Calculated properties

With DFT-PBEsol, we obtain for Si3C2 (No. 8) a cell volume V of 234.7 Å³, a number of atoms in the cell of 20 and a volume per atom of 11.73 Å³.
With DFT-r2SCAN, we obtain for Zn4PtLa5 (No. 123) a cell volume V of 260.7 Å³ and a number of formula units Z of 1.
With DFT-r2SCAN, we obtain for In3AlZn2Zr6 (No. 107) a cell volume V of 486.8 Å³, a number of formula units Z of 2 and a volume per atom of 20.28 Å³.
Calculations on Heusler AlVNi2 with DFT-r2SCAN yield a cell volume V of 189.9 Å³, a number of formula units Z of 4 and a volume per atom of 11.87 Å³.